Calculated properties

B2 AuZn
functional: DFT-r2SCAN
density of electronic states at εF: 0.23 per eV per atom